Compound & Space group & Theory & Remark & Result \\
\hline
orthorhombic Br3LiSr & Pnma & r²SCAN+rVV10 & - & conventional cell volume 531.0 Å³; number of atoms in the cell 20 \\
tetragonal Al2O6PbZr & I-42m & SevenNet-l3i5 (machine-learned potential) & - & conventional cell volume 211.9 Å³; number of formula units Z 2; volume per atom 10.59 Å³ \\
tetragonal BeCdP4Sn2 & I-4 & PET-OMAD-S (machine-learned potential) & - & conventional cell volume (16 atoms) 353.7 Å³ \\
hexagonal ordered Zr0.5Ti0.5As & P-6m2 & r²SCAN+rVV10 & - & conventional cell volume (8 atoms) 150.1 Å³ \\
hexagonal Fe7Ni & P-6m2 & MEAM (force field) & - & conventional cell volume 93.50 Å³; number of atoms in the cell 8 \\
Cd2AsI & P-6m2 & PET-OMat-S (machine-learned potential) & - & conventional cell volume 113.2 Å³; number of atoms in the cell 4 \\
trigonal Cd5HgSe6 & P-3m1 & LDA & - & conventional cell volume 264.0 Å³; number of formula units Z 1; volume per atom 22.00 Å³ \\
Heusler Co2SnTi & Fm-3m & PBEsol & - & conventional cell volume (16 atoms) 216.6 Å³ \\
tetragonal ClLaO & P4/nmm & CHGNet 0.3.0+D3(BJ) (machine-learned potential) & - & conventional cell volume 115.0 Å³; number of formula units Z 2 \\
cubic Ag3Te4V & P-43m & LDA & - & conventional cell volume (Z = 1) 232.3 Å³; volume per atom 29.03 Å³ \\
tetragonal FeNb8 & I4/mmm & MACE-MPA-0 (machine-learned potential) & - & conventional cell volume 312.7 Å³; number of formula units Z 2 \\
trigonal AlIn3NP3 & P3m1 & GFN1-xTB (tight binding) & - & conventional cell volume 183.2 Å³; number of formula units Z 1 \\
ReTe2 & P63/mmc & rev-vdW-DF2 & - & conventional cell volume 156.3 Å³; number of atoms in the cell 6 \\
monoclinic ordered Al0.75Ga0.25As0.75Sb0.25 & Cm & MACE-MPA-0 (machine-learned potential) & - & conventional cell volume 797.1 Å³; number of atoms in the cell 32 \\
tetragonal BeBr4Sb & P-42c & r²SCAN+rVV10 & - & conventional cell volume 351.0 Å³; number of atoms in the cell 12 \\
trigonal S9SeSn4Ti & P3m1 & PBE+D3(BJ) & - & conventional cell volume (15 atoms) 329.8 Å³ \\
FeBSe3 & R-3c & PBE & doubtful & conventional cell volume (hexagonal axes, Z = 6) 505.2 Å³; volume per atom 16.84 Å³ \\
tetragonal Al3Ge3Ni4W2 & I4/mmm & r²SCAN+rVV10 & - & conventional cell volume (24 atoms) 311.4 Å³; volume per atom 12.97 Å³ \\
Ti2GaC MAX phase & P63/mmc & PBE & - & conventional cell volume (Z = 2) 110.5 Å³ \\
cubic AgKO & F-43m & PBE & - & conventional cell volume (Z = 4) 230.3 Å³; volume per atom 19.19 Å³ \\
orthorhombic Ge4Pb3Si & Amm2 & HSE06 & - & conventional cell volume 462.2 Å³; number of atoms in the cell 16 \\
orthorhombic Au3Cu2 & Immm & SevenNet-0 (machine-learned potential) & doubtful: it relaxed to a cell whose proportions differ from the given one's by over 8% & conventional cell volume 157.2 Å³; number of atoms in the cell 10; volume per atom 15.72 Å³ \\
tetragonal CsKMgSe2 & P-4m2 & LDA & - & conventional cell volume (5 atoms) 163.7 Å³; volume per atom 32.75 Å³ \\
tetragonal Al4CuRh3 & P4/mmm & PBEsol & - & conventional cell volume 104.6 Å³; number of atoms in the cell 8 \\